cesium manganese hydride (Cs3MnH5) [I4/mcm] by r2SCAN → rms vibrational amplitude of cesium along a single axis at T = 298 K 0.182 angstrom, rms vibrational amplitude of manganese along a single axis at T = 298 K 0.157 angstrom, rms vibrational amplitude of hydrogen along a single axis at T = 298 K 0.248 angstrom
Er3Al2 [P42/mnm] by r2SCAN → rms vibrational amplitude of erbium along a single axis at T = 298 K 0.092 angstrom, rms vibrational amplitude of aluminum along a single axis at T = 298 K 0.093 angstrom
CaCrP2O7 [P-1] by r²SCAN+U → rms vibrational amplitude of calcium along a single axis at T = 298 K 0.097 angstrom, rms vibrational amplitude of chromium along a single axis at T = 298 K 0.083 angstrom, rms vibrational amplitude of phosphorus along a single axis at T = 298 K 0.073 angstrom, rms vibrational amplitude of oxygen along a single axis at T = 298 K 0.097 angstrom
cadmium beryllium oxide (CdBeO2) [I-42d] by r2SCAN → rms vibrational amplitude of cadmium along a single axis at T = 298 K 0.091 angstrom, rms vibrational amplitude of beryllium along a single axis at T = 298 K 0.076 angstrom, rms vibrational amplitude of oxygen along a single axis at T = 298 K 0.079 angstrom
monoclinic triiron tetraselenide [C2/m] by r²SCAN+rVV10 → rms vibrational amplitude of iron along a single axis at T = 298 K 0.118 angstrom, rms vibrational amplitude of selenium along a single axis at T = 298 K 0.095 angstrom
FeH2P2O7 (iron(II) dihydrogen diphosphate) [C2/c] by r²SCAN+U → rms vibrational amplitude of iron along a single axis at T = 298 K 0.085 angstrom, rms vibrational amplitude of hydrogen along a single axis at T = 298 K 0.146 angstrom, rms vibrational amplitude of phosphorus along a single axis at T = 298 K 0.079 angstrom, rms vibrational amplitude of oxygen along a single axis at T = 298 K 0.105 angstrom
ZnAlF5·2H2O [Imma] by r2SCAN → rms vibrational amplitude of zinc along a single axis at T = 298 K 0.091 angstrom, rms vibrational amplitude of aluminum along a single axis at T = 298 K 0.075 angstrom, rms vibrational amplitude of oxygen along a single axis at T = 298 K 0.160 angstrom, rms vibrational amplitude of hydrogen along a single axis at T = 298 K 0.183 angstrom, rms vibrational amplitude of fluorine along a single axis at T = 298 K 0.108 angstrom
BaPd intermetallic [Cmcm] by r2SCAN → rms vibrational amplitude of barium along a single axis at T = 298 K 0.126 angstrom, rms vibrational amplitude of palladium along a single axis at T = 298 K 0.144 angstrom
RbLi6(BO3)2F [Pnma] by r2SCAN → rms vibrational amplitude of rubidium along a single axis at T = 298 K 0.146 angstrom, rms vibrational amplitude of lithium along a single axis at T = 298 K 0.113 angstrom, rms vibrational amplitude of boron along a single axis at T = 298 K 0.084 angstrom, rms vibrational amplitude of oxygen along a single axis at T = 298 K 0.101 angstrom, rms vibrational amplitude of fluorine along a single axis at T = 298 K 0.144 angstrom
Ca5Ge2P6 [Pbam] by r2SCAN → rms vibrational amplitude of calcium along a single axis at T = 298 K 0.098 angstrom, rms vibrational amplitude of germanium along a single axis at T = 298 K 0.085 angstrom, rms vibrational amplitude of phosphorus along a single axis at T = 298 K 0.090 angstrom
Ca2Si5N8 [Cc] by r2SCAN → rms vibrational amplitude of calcium along a single axis at T = 298 K 0.089 angstrom, rms vibrational amplitude of silicon along a single axis at T = 298 K 0.055 angstrom, rms vibrational amplitude of nitrogen along a single axis at T = 298 K 0.072 angstrom
Ni3S4 [Fd-3m] by r2SCAN → rms vibrational amplitude of nickel along a single axis at T = 298 K 0.073 angstrom, rms vibrational amplitude of sulfur along a single axis at T = 298 K 0.075 angstrom
lanthanum copper oxide (LaCu3O4) [Pm-3n] by r2SCAN → rms vibrational amplitude of lanthanum along a single axis at T = 298 K 0.068 angstrom, rms vibrational amplitude of copper along a single axis at T = 298 K 0.081 angstrom, rms vibrational amplitude of oxygen along a single axis at T = 298 K 0.089 angstrom
Sr4GeN4 [P21/c] by r2SCAN → rms vibrational amplitude of strontium along a single axis at T = 298 K 0.092 angstrom, rms vibrational amplitude of germanium along a single axis at T = 298 K 0.074 angstrom, rms vibrational amplitude of nitrogen along a single axis at T = 298 K 0.097 angstrom